compound, space group, case, theory, result
Ag2Pd3As2, "C2/m, No. 12", "As 3d core level, reference: arsenic, in space group 166", DFT-r2SCAN, binding energy from the Fermi level 41.00 eV; binding energy shift -0.70 eV; initial state part of the shift -0.28 eV; screening part of the shift -0.42 eV
beta-Mn-type Al2Mo3C, -, "Al 2p core level, reference: aluminium, in space group 225", DFT-r2SCAN, binding energy from the Fermi level 72.36 eV; binding energy shift -0.34 eV; initial state part of the shift -0.71 eV; screening part of the shift 0.37 eV
ScAuGe, P63mc, Ge 3d5/2 core level, DFT-HSE06, binding energy from the Fermi level 29.47 eV
famatinite Cu3SbS4, "I-42m, No. 121", "S 2p core level, reference: 2H-TaS2, in space group 194", DFT-r2SCAN, binding energy from the Fermi level 161.92 eV; binding energy shift 1.11 eV; initial state part of the shift 1.30 eV; screening part of the shift -0.19 eV
In7Pt3, "Im-3m, No. 229", "Pt 4f core level, reference: platinum, in space group 225", DFT-r2SCAN, binding energy from the Fermi level 71.93 eV; binding energy shift 0.86 eV; initial state part of the shift 0.12 eV; screening part of the shift 0.74 eV
Ti3O, "P-31c, No. 163", "O 1s core level, reference: IrO2, in space group 136", DFT-r2SCAN, binding energy from the Fermi level 531.88 eV; binding energy shift 1.88 eV; initial state part of the shift 1.28 eV; screening part of the shift 0.59 eV